Q: What does r²SCAN give for Cr2NiRh9 (P4/mmm)?
A: The absolute value of eQV_zz/h at the nickel nucleus is 1.82 MHz and the highest-frequency Ni NQR line is 0.912 MHz.

Task: estimate the r²SCAN result for CaPdAu₂Ga₄ (R-3m).
Answer: absolute value of eQV_zz/h at the palladium nucleus 26.7 MHz and highest-frequency Pd NQR line 8.02 MHz

Task: estimate the r²SCAN result for Zr₂Ni₂In (P4₂/mnm).
Answer: absolute value of eQV_zz/h at the indium nucleus 212 MHz and highest-frequency In NQR line 35.3 MHz

Task: estimate the r²SCAN result for Sr2CaPt4Sb3 (P-4m2).
Answer: absolute value of eQV_zz/h at the calcium nucleus 2.76 MHz and highest-frequency Ca NQR line 0.591 MHz

Q: What does r²SCAN give for ScNiAlN (P4/nmm)?
A: The absolute value of eQV_zz/h at the nickel nucleus is 16.9 MHz, the highest-frequency Ni NQR line is 8.45 MHz, the main component Vzz of the EFG tensor at Al is -3.60 ×10²¹ V/m², the ηQ(Al) is 0.00, the absolute value of eQV_zz/h at the aluminum nucleus is 12.8 MHz and the highest-frequency Al NQR line is 3.83 MHz.

Task: estimate the r2SCAN+rVV10 result for Cs₂(O₂)Br (C2/m).
Answer: absolute value of eQV_zz/h at the bromine nucleus 3.89 MHz, highest-frequency Br NQR line 1.97 MHz, main component Vzz of the EFG tensor at O -24.5 ×10²¹ V/m², ηQ(O) 0.86, absolute value of eQV_zz/h at the oxygen nucleus 15.2 MHz and highest-frequency O NQR line 4.11 MHz

Q: What does r2SCAN+rVV10 give for NaTl₂ScI₆ (R3)?
A: The absolute value of eQV_zz/h at the scandium nucleus is 0.900 MHz and the highest-frequency Sc NQR line is 0.193 MHz.

Task: estimate the r2SCAN+rVV10 result for Cs₂Cu₂ZrS₄ (C222).
Answer: absolute value of eQV_zz/h at the zirconium nucleus 27.0 MHz, highest-frequency Zr NQR line 8.11 MHz, main component Vzz of the EFG tensor at S 6.11 ×10²¹ V/m², ηQ(S) 0.62, absolute value of eQV_zz/h at the sulfur nucleus 10.3 MHz and highest-frequency S NQR line 5.45 MHz

Task: estimate the r2SCAN+U result for LiCuPdF6 (Pc).
Answer: absolute value of eQV_zz/h at the copper nucleus 130 MHz and highest-frequency Cu NQR line 65.4 MHz

Task: estimate the r²SCAN result for Cs2In7Bi (P-4m2).
Answer: absolute value of eQV_zz/h at the bismuth nucleus 490 MHz and highest-frequency Bi NQR line 81.6 MHz

Q: What does r²SCAN give for ScTaNb₄ (P-1)?
A: The absolute value of eQV_zz/h at the tantalum nucleus is 794 MHz and the highest-frequency Ta NQR line is 164 MHz.

Q: What does r²SCAN give for Ta₄NiIr (I422)?
A: The absolute value of eQV_zz/h at the nickel nucleus is 1.91 MHz and the highest-frequency Ni NQR line is 0.954 MHz.

Task: estimate the r2SCAN+rVV10 result for C₈H₈CoN₄O₂S₂ (P2₁/c).
Answer: absolute value of eQV_zz/h at the oxygen nucleus 15.7 MHz, highest-frequency O NQR line 4.48 MHz, main component Vzz of the EFG tensor at S 21.0 ×10²¹ V/m², ηQ(S) 0.23, absolute value of eQV_zz/h at the sulfur nucleus 35.2 MHz and highest-frequency S NQR line 17.8 MHz

Q: What does r²SCAN give for Cm₃CoAl₃Ge₂ (P-62m)?
A: The absolute value of eQV_zz/h at the aluminum nucleus is 9.18 MHz, the highest-frequency Al NQR line is 2.75 MHz, the main component Vzz of the EFG tensor at Ge is -11.0 ×10²¹ V/m², the ηQ(Ge) is 0.00, the absolute value of eQV_zz/h at the germanium nucleus is 52.1 MHz and the highest-frequency Ge NQR line is 8.69 MHz.

Q: What does r²SCAN give for LiSr₃BiO₆ (C2/c)?
A: The absolute value of eQV_zz/h at the bismuth nucleus is 17.8 MHz and the highest-frequency Bi NQR line is 2.90 MHz.

Task: estimate the r²SCAN result for La2Ni9Ge (Cmmm).
Answer: absolute value of eQV_zz/h at the germanium nucleus 11.7 MHz and highest-frequency Ge NQR line 1.83 MHz